Computed values

We ran r2SCAN meta-GGA on tetragonal Ba-Sr-Rh-In compound BaSr₂RhIn (P4/mmm) and found that its 5d-projected local density of states at the Fermi level per eV per barium atom is 0.88, its 4d-projected local density of states at the Fermi level per eV per strontium atom is 0.33, its 4d-projected local density of states at the Fermi level per eV per rhodium atom is 0.42, its 5s-projected local density of states at the Fermi level per eV per indium atom is 0.016 and its 5p-projected local density of states at the Fermi level per eV per indium atom is 0.68.
When F on O's site in HfSnO4 (Cmmm) (site 4h at 0.2 0 0.5, in the growth that favours it most) is calculated with r2SCAN with HSE06 band edges (remark: further charges may be stable), the defect formation energy with EF halfway between the VBM and CBM is -0.51 eV.
We ran r2SCAN meta-GGA on hexagonal titanium tantalum germanide Ti₂Ta₃Ge₃ (P6₃/mcm) and found that its 3d-projected local density of states at the Fermi level per eV per titanium atom is 1.07, its 5d-projected local density of states at the Fermi level per eV per tantalum atom is 1.33, its 4s-projected local density of states at the Fermi level per eV per germanium atom is 0.025 and its 4p-projected local density of states at the Fermi level per eV per germanium atom is 0.12.
We ran r2SCAN meta-GGA on monoclinic Ra₂HIO₆ (Cm) and found that its energy offset between the first and second valence bands is 0.14 eV.
When orthorhombic lithium mercury chloride LiHgCl₃ (Cmc2₁) is calculated with r2SCAN+rVV10, the hole DOS mass mdh is 3.7 m_e, the hole effective density of states (Nv) at 300 K is 1.8e+20 cm⁻³ and the energy offset between the first and second valence bands is 0.00 eV.
We ran AM05 on Oᵢ× in orthorhombic calcium copper oxide Ca₃Cu₂O₅ (Immm) (50-atom simulation cell, with respect to the elemental phases) (remark: doubtful: it includes the strain energy of another functional's geometry) and found that its energy of formation is 0.63 eV.
We ran a dielectric-dependent hybrid + spin-orbit coupling on a Ba₀.₅Pb₀.₅TiO₃/BaTiO₃ heterostructure, pseudomorphic on NdScO₃(001) (remark: this method failed a lab check: barrier for electrons) and found that its Ec(BaTiO₃) - Ec(Ba₀.₅Pb₀.₅TiO₃) is -0.017 eV.
We ran r2SCAN+rVV10 on monoclinic SnSrGe₂S₆ (C2/c) and found that its S 3p PDOS per atom integrated over occupied states is 4.7 and its centre of gravity of the occupied S 3p states with respect to the top of the valence band is -2.42 eV.
When monoclinic cesium uranium sulfide Cs₂U₃S₈ (C2/m) is calculated with r2SCAN+rVV10, the E_VBM − E_VBM(opposite spin) is 0.75 eV and the onset of opposite-spin states above the bottom of the conduction band is 0.32 eV.
When BaRhGe3 (I4mm) is calculated with r2SCAN meta-GGA, the CIE 1976 lightness is 72, the CIELAB a* (+ red, − green) is 12 and the CIE 1976 a,b chroma is 12.
When orthorhombic sodium iridium hydride Na₃IrH₆ (Pnma) is calculated with r2SCAN meta-GGA, the energy offset between the first and second valence bands is 0.00 eV.
We ran r2SCAN meta-GGA on the (101) face of tetragonal lutetium tantalate (I4₁/a) (O termination above Lu) and found that its change in distance of the outermost O atoms from the slab midplane on relaxation is 0.05 angstrom.